[r²SCAN+U] CrHfSnO6 in P-31c: total magnetic moment per atom = 0.22 μ_B/atom
[r²SCAN+rVV10] B2MoS4 in P63/mmc: ΔEf = -0.69 eV/atom
[GGA-PBEsol] B19 MoRh, -2.4% uniaxial strain parallel to [100]: computed band gap = 0.00 eV [lab value: unstrained MoRh (phase not stated): band gap 0 eV (a metal, no gap)]
[r²SCAN] Au2RhSc3 in P4/mmm (remark: metallic, and in good metals electrons carry most of the heat): electronic thermal conductivity at 300 K from the Wiedemann–Franz law (PBEsol) = 34 W/(m K), K/μ = 3.26, longitudinal wave velocity = 4.33 km/s, shear wave velocity = 2.02 km/s, Debye-averaged speed of sound = 2.28 km/s, θD = 257 K, minimum phonon thermal conductivity = 0.67 W/(m K)
[r²SCAN] HfO6RhSr2 (001) in P21/c: surface energy = 1.32 J/m^2
[r²SCAN] O8P2SiSr in C2/m: εs = 9.2
[HSE06+D3] Ga2SiTe in I-42d: computed min. direct gap = 1.52 eV, mass per unit volume = 4.92 g/cm3, energy relative to the most stable decomposition products = 37 meV atom⁻¹
[vdW-DF3-opt2] In2LaMg6 in P4/mmm: minimum optical phonon frequency ω_min at the Γ point (imaginary modes negative) = 57.78 cm-1
[r²SCAN with HSE06 band edges] BaN2Si in Cmce, point defect Fe(Si): charge-state transition level (2+/+) under the CBM = 3.69 eV, charge-state transition level (+/0) referenced to the VBM = 1.16 eV, charge-state transition level (+/0) under the CBM = 2.96 eV, charge-state transition level (0/−) referenced to the VBM = 1.53 eV, charge-state transition level (0/−) under the CBM = 2.60 eV
[BEEF-vdW] BaO4 in P2/m, same cell size and shape as SrO4 (remark: doubtful: a missing or small moment may come from starting with too little spin, or none): density of electronic states g(E) within roughly 0.2 eV on either side of the Fermi level = 1.577 states/eV per atom
[r²SCAN+rVV10] C4H4N2S2 in P21/c: energy separation between the two highest valence bands = 0.00 eV
[GGA-PBEsol] AuPd2Ta in I4/mmm: incompressibility = 232 GPa